zinc-blende ZnS in F-43m by r²SCAN+D3(BJ) -> unit cell volume 153.2 Å³, number of atoms in the cell 8